DFT results

| compound | space group | case | theory | result |
|---|---|---|---|---|
| Ba₃UO₆ | R3̄ | - | r2SCAN+rVV10 | crystal density 6.21 g/cm3; signed distance to the hull of all other phases (positive above) 29 meV/atom; cohesive energy per atom 6.29 eV/atom |
| BiAlSeCl₄ (001) surface | I4̄ | - | r2SCAN+rVV10 | surface ionization energy 7.16 eV |
| FeCoNi₂ | I4/mmm | -1.2% biaxial strain in the (001) plane | r²SCAN | electronic density of states near the Fermi level (within about 0.2 eV) 0.527 states/eV per atom; Fermi-surface average of vF 4.398 10⁵ m/s; spin polarisation in the vicinity of the Fermi level -49.94 %; maximum site-projected spin moment 2.957 μ_B; E(ε) − E(0) 3.576 meV/atom; average of the two in-plane principal stresses (tension taken as positive) -4.296 GPa |
| CsYbInSe3 | Cmcm | - | r2SCAN+rVV10 | occupation n_5p per Cs atom 6.0; DOS-weighted average of E − EF over occupied Cs 5p states -10.08 eV; occupation n_5d per Yb atom 1.6; occupation n_4f per Yb atom 13.8; DOS-weighted average of E − EF over occupied Yb 4f states -0.30 eV; occupation n_5s per In atom 1.0 |
| Ti₅Ge₂N₈ | Cmmm | - | r²SCAN | magnetization M 0.00 μ_B/atom |
| Hf₂ZrGe | Cmcm | - | r²SCAN | occupation n_5d per Hf atom 3.0; DOS-weighted average of E − EF over occupied Hf 5d states -1.55 eV; occupation n_4d per Zr atom 3.0; DOS-weighted average of E − EF over occupied Zr 4d states -1.34 eV; occupation n_4s per Ge atom 1.3; DOS-weighted average of E − EF over occupied Ge 4s states -9.04 eV |
| Mg₂In₈Sn | P4/mmm | Mössbauer hyperfine parameters of 119Sn | r²SCAN | isomeric shift of Sn referred to CaSnO₃ or SnO₂ 2.64 mm/s; quadrupole splitting ΔEQ of Sn -0.29 mm/s; Vzz(Sn) 3.50 ×10²¹ V/m²; asymmetry parameter η of the Sn EFG tensor 0.00 |
| V6GeP | Pm-3 | - | r²SCAN | average QTAIM atomic volume of V 11.1 Å3; average QTAIM atomic volume of Ge 17.7 Å3; average QTAIM atomic volume of P 17.4 Å3 |
| Mg8CoAg2 | Immm | - | r²SCAN | avg. Bader charge (Mg) 1.35 e; avg. Bader charge (Co) -4.15 e; avg. Bader charge (Ag) -3.33 e |
| P4/nmm SrTiN2(001) on Fm-3m CdF2(111) | - | - | r2SCAN+rVV10 | W_sep 0.68 J m⁻²; shortest distance across the interface 2.48 Å; interface dipole Δ -1.50 eV |
| YFeW₂O₈ | P1̄ | at 600 K | r2SCAN+U | phonon frequency below which 50% of the heat is carried 55 cm^-1; phonon frequency below which 90% of the heat is carried 363 cm^-1 |
| Ca₅PuS₆ | C2/m | - | r²SCAN | calculated band gap with SOC 0.00 eV |
| R-Nb₂O₅ | - | electron transport | HSE06+SOC | S at carrier concentration 1e+18 cm⁻³ and T = 300 K -463 uV/K; S at carrier concentration 1e+19 cm⁻³ and T = 300 K -269 uV/K; S at carrier concentration 1e+20 cm⁻³ and T = 300 K -104 uV/K; S at carrier concentration 1e+21 cm⁻³ and T = 300 K -40 uV/K |
| SrMg₆In₂ | P4/mmm | - | SCAN | mean atomic volume 25.5 Å3/atom |
| L10 MnPd | P4/mmm | - | r²SCAN | bare Drude plasma energy 2.79 eV; minimum Drude plasma frequency over polarization directions 2.54 eV; energy of the lowest-lying plasmon 8.99 eV; solar absorptance αs (opaque) 40 %; fraction of daylight transmitted by a 10-nm-thick film 9 %; width of the photon-energy range with hyperbolic dispersion 0.00 eV |
| NaLiPuCl₆ | P3̄1c | - | r2SCAN+rVV10 shifted to the HSE06 gap | real part of the refractive index at 589 nm with the electric field perpendicular to c 1.84; n (E ∥ c, λ = 589 nm) 1.79 |